Calculated properties

* TiF4 [No. 15]: r2SCAN+rVV10 density of states effective mass for electrons 13 m_e, effective DOS Nc (T = 300 K) 1.2e+21 cm^-3, energy of the next conduction band above the lowest one 0.00 eV, effective mass of a hole (m*h) 7.8 m_e, hole density-of-states effective mass 9.0 m_e, Nv at room temperature 6.8e+20 cm^-3
* Na2C2 [No. 71]: DFT-r2SCAN density of states effective mass for electrons 1.4 m_e, effective DOS Nc (T = 300 K) 3.9e+19 cm^-3, energy of the next conduction band above the lowest one 1.49 eV, effective mass of a hole (m*h) 2.8 m_e, hole density-of-states effective mass 8.7 m_e, Nv at room temperature 6.4e+20 cm^-3